Calculated properties

## LaRbS2 [R-3m], free holes
r2SCAN+SOC results
S at carrier concentration 1e+18 cm⁻³ and T = 600 K: 797 uV/K
S at carrier concentration 1e+19 cm⁻³ and T = 600 K: 599 uV/K
S at carrier concentration 1e+20 cm⁻³ and T = 600 K: 404 uV/K
S at carrier concentration 1e+21 cm⁻³ and T = 600 K: 224 uV/K

## F2OSn [Pca21]
r2SCAN and r2SCAN+rVV10 results
remark: signs depend on the cell's orientation
23 component of the linear electro-optic tensor r: -2.35 pm/V
13 component of the linear electro-optic tensor r: 2.15 pm/V
33 component of the linear electro-optic tensor r: 0.50 pm/V
42 component of the linear electro-optic tensor r: -0.41 pm/V
51 component of the linear electro-optic tensor r: 0.06 pm/V

## SrBi2Ta2O9(110)/hexagonal MoS2(0001) stack
r2SCAN+rVV10 results
work of separation W_sep: 0.33 J/m²
minimum distance across the interface d_min: 2.79 Å
interface dipole: 0.16 eV

## amorphous Si2N2O, Au on Si's site, mean over sites, Fermi level at the valence band's top, against fcc Au and Si
r²SCAN results
remark: the same calculation in HSE06 failed its lab check in oxides; a learned potential made the glass
formation energy for q = 0: 7.97 eV
formation energy for q = -1: 8.72 eV
formation energy for q = -2: 10.55 eV

## LaNiO3 [I4/mcm]
r2SCAN+U results
interband ε2 at 3 eV: 2.6
interband ε2 at 5 eV: 1.1

## NiSb2(110)/Y2Si2O7(010) stack
r2SCAN+rVV10 results
minimum distance across the interface d_min: 2.14 Å
interface dipole: 1.88 eV

## Al6Si5 [R-3c]
LDA results
average volume per atom: 18.7 Å^3/atom

## Im-3m W(111) on R-3 Te4O9(0001)
r2SCAN+rVV10 results
minimum distance across the interface d_min: 1.74 Å
interface dipole: -0.873 eV

## SrCu2GeS4 [I-42m]
r2SCAN+rVV10 results
crystallographic density Dx: 4.31 g cm⁻³
decomposition energy (negative if stable): 45 meV/atom
cohesive energy: 4.23 eV atom⁻¹
experimental value: SrCu2GeS4 (trigonal): density = 4.12 g/cm³ (from lattice parameters, X-ray)

## BaO6SbTa [P-31c]
r²SCAN results
dNN(Sb–O): 1.99 Å
dNN(Ta–O): 2.00 Å
dNN(Ba–O): 2.73 Å

## MgNi3Sn4Sr2 [P-4m2]
r²SCAN results
CIE 1976 lightness: 73
a* value: 3
b* value: 11
C*ab: 12

## B2 ZnZr, CB electrons
r2SCAN+SOC results
remark: The undoped crystal's own electrons and holes change the coefficient by 10 μV/K or more up to 10²⁰ per cm³ at 300 K, up to 10²¹ at 600 K and up to 10²¹ at 900 K, and the second set's often at heavier doping and lower temperature too. Those values, of which some even have their sign reversed, hang on the overlap, and on giving electrons and holes the same relaxation time. HSE06 gives these bands no gap
S at carrier concentration 1e+18 cm⁻³ and T = 300 K: 19 uV/K
S at carrier concentration 1e+19 cm⁻³ and T = 300 K: 18 uV/K
S at carrier concentration 1e+20 cm⁻³ and T = 300 K: 11 uV/K
S at carrier concentration 1e+21 cm⁻³ and T = 300 K: -40 uV/K

## HSbTe2 [C2/m]
r2SCAN+D3(BJ) results
average Te-site bond length (first coordination sphere): 2.224 Å

## N6Pt16Re3Ti13 [Pm-3m], (111) surface
r²SCAN results
E_surf: 2.30 J/m²

## AlGa3S2Se2 [P3m1]
rev-vdW-DF2 results
lowest q = 0 optical phonon frequency ν_opt (minus sign if imaginary): 24.16 cm⁻¹

## C3Ga3Hf2Zr4 [C2/c]
r²SCAN results
Hf 5d partial density of states at the Fermi level per eV per Hf atom: 0.40
Zr 4d partial density of states at the Fermi level per eV per Zr atom: 0.48
Ga 4s partial density of states at the Fermi level per eV per Ga atom: 0.024
Ga 4p partial density of states at the Fermi level per eV per Ga atom: 0.17
C 2p partial density of states at the Fermi level per eV per C atom: 0.041

## Fe4STe3 [P4mm]
HSE results
total magnetic moment per atom: 0.93 μ_B/atom

## chalcopyrite MgP2Sn
r²SCAN results
electric field gradient Vzz at P: -8.66 ×10²¹ V/m²
EFG asymmetry (P): 0.75

## CoIn2MnO6 [Pm]
r2SCAN+U results
crystallographic density Dx: 6.35 g cm⁻³
decomposition energy (negative if stable): 88 meV/atom
DOS at the Fermi level: 0.07 per eV per atom

## Dy3LaS6 [P21/m]
r²SCAN results
me*[010]: 0.45 m0
effective mass of electrons at an angle of 15° to the normal of the ab plane: 0.87 m0
effective electron mass at 15° to the a direction: 1.4 m0

## Ge7SnTe8 [R3m]
GW (G0W0@r2SCAN) results
quasiparticle renormalization factor Z at the VBM: 0.77
CBM quasiparticle weight Z: 0.76
bandgap calculated with spin–orbit coupling (SOC): 0.57 eV

## Cd2CsRb3Sn2Te8 [P222]
HSE results
computed electronic band gap: 1.70 eV

## Mg2MnPt9 [P4/mmm]
r²SCAN results
average volume per atom: 15.1 Å^3/atom

## Ga4Al4TeSe7 [P3m1], -1% uniaxial strain along [11-20]
rVV10 results
computed minimum direct band gap: 0.602 eV

## Al4FeIr5 [P4/mmm]
r²SCAN results
elastic shear modulus: 127 GPa
elastic modulus: 326 GPa
ν: 0.28
crystallographic density Dx: 13.9 g cm⁻³
bulk modulus B: 252 GPa
elastic anisotropy index Aᵁ: 0.19

## AlGa2In3N6 [Pmm2]
r²SCAN results
electron effective mass: 0.11 m0

## IrO3Rb [Cmcm]
HSE results
computed electronic band gap: 0.00 eV

## B2BaIr2 [I4/mmm], CB electrons
r2SCAN+SOC results
remark: The undoped crystal's own electrons and holes change the coefficient by 10 μV/K or more up to 10²¹ per cm³ at 300 K, up to 10²¹ at 600 K and up to 10²¹ at 900 K, and the second set's often at heavier doping and lower temperature too. Those values, of which some even have their sign reversed, hang on the overlap, and on giving electrons and holes the same relaxation time. r2SCAN can close a real gap. HSE06 gives these bands no gap
S at carrier concentration 1e+18 cm⁻³ and T = 900 K: 10 uV/K
S at carrier concentration 1e+19 cm⁻³ and T = 900 K: 10 uV/K
S at carrier concentration 1e+20 cm⁻³ and T = 900 K: 10 uV/K
S at carrier concentration 1e+21 cm⁻³ and T = 900 K: 4 uV/K

## AuSn3Te2 [I4/mmm]
r2SCAN+rVV10 results
Drude plasma energy ħΩ_p: 5.25 eV
Fermi-surface rms average of vF: 8.95 ×10⁵ m/s
ρλ: 17.6 ×10⁻¹⁶ Ω m²
ωp,min: 4.99 eV
highest plasma frequency ωp in any direction: 5.73 eV
ρ × λ (best axis): 14.6 ×10⁻¹⁶ Ω m²

## Sr5B4TeO14 [P4/mnc]
r²SCAN results
ωLO,max: 1481 cm⁻¹

## As2MgMnO7 [P21/c]
r2SCAN+U results
electron DOS effective mass: 0.42 m0
CB effective density of states at 300 K: 6.7e+18 cm^-3
spacing of the two lowest conduction bands in the spin channel of the CBM: 1.45 eV
effective hole mass: 26 m0
effective hole mass for density of states calculations: 13 m0
VB effective density of states at 300 K: 1.2e+21 cm^-3

## CaSb2Zn [I4/mmm]
GGA-PBEsol results
second-order elastic constant C44: 19.83 GPa
νH: 0.261
longitudinal wave velocity of the polycrystalline aggregate: 3.676 km s⁻¹
aggregate shear-wave velocity VS: 2.092 km s⁻¹
Debye temperature from elastic constants: 238.2 K